DFT results

Li3LuP2 in P-3m1 / DFT-r2SCAN / m_e* (∥ ab): 0.31 m_0 / effective mass of electrons along the crystallographic c axis: 0.48 m_0
Zr4NbZn5 in P4/mmm / DFT-r2SCAN / net magnetization: 0.0 μ_B/atom
SrOs2O6 in P-31m / DFT-HSE06 / lowest q = 0 optical phonon frequency ν_opt (minus sign if imaginary): 32.69 cm-1
monoclinic ZrO2, aluminum-lanthanum pair (AlZr–LaZr) / DFT-r2SCAN / pairing energy (> 0 is attractive) for Al_Zr⁻¹ + La_Zr⁻¹ ⇌ (Al_Zr-La_Zr)⁻²: 0.43 eV
CsNa2Y2(BO3)(PO4)2 in Cmcm / DFT-r2SCAN / electron effective mass m_n* (density of states): 0.50 m_0 / N_c at 300 K: 8.8e+18 cm^-3 / energy separation to the next conduction band: 0.99 eV / effective mass of holes: 2.8 m_0 / hole DOS effective mass: 7.0 m_0 / effective valence band density of states (300 K): 4.7e+20 cm^-3
CoPTe in P213 / DFT-r2SCAN / mass density: 7.27 g/cm³ / ΔE vs. competing phases: 106 meV per atom / cohesive energy (E_coh): 3.70 eV/atom
GdCrIrO6 in P-31c / r2SCAN+U / energy above the hull (EAH): 51 meV per atom / mass density: 7.46 g/cm³ / ΔE_f with SOC: -2.146 eV/atom
NiB in P212121 / DFT-r2SCAN / reflectivity at 450 nm: 47 % / reflectivity at 550 nm: 52 % / reflectivity at 633 nm: 52 % / reflectivity at 650 nm: 53 %